First-principles data

| Crystal | Space group | Method | Result |
|---|---|---|---|
| Ge2Nb9S6 | P-62m | r²SCAN | unit cell volume (17 atoms) 315.5 Å³ |
| Al4Ga4Sb5As3 | P3m1 | LDA | unit cell volume 419.1 Å³; number of formula units Z 1 |
| Rb4GaNbF12 | P-3m1 | GGA-PBEsol | unit cell volume 317.3 Å³; number of atoms in the cell 18 |
| Y3Se2SF3 | R32 | r²SCAN | volume of the unit cell (hexagonal axes) 480.8 Å³; number of atoms in the cell 27; volume per atom 17.81 Å³ |
| MnHf3N4 | I4/mmm | r²SCAN | unit cell volume (Z = 2) 182.4 Å³ |
| PbSrSc4O8 | P-31m | LDA | cell volume V 219.0 Å³; number of formula units Z 1 |
| YReRu2Si2 | Cmmm | GGA-PBE | cell volume V 196.8 Å³; number of atoms in the cell 12 |
| V3W | Immm | r²SCAN | volume of the unit cell (8 atoms) 111.7 Å³ |
| Zn4S2SeTe | I-4 | optB88-vdW | volume of the conventional unit cell (16 atoms) 368.0 Å³ |
| ThWBeB3 | Pbam | HSE06 | unit cell volume 286.6 Å³; number of atoms in the cell 24; volume per atom 11.94 Å³ |
| carborundum | P-6m2 | PET-MAD-S 1.6 (machine-learned potential) | conventional cell volume 43.21 Å³; number of formula units Z 2 |
| CoAu5Al2Bi2 | P3m1 | r²SCAN | cell volume 210.3 Å³; number of atoms in the cell 10 |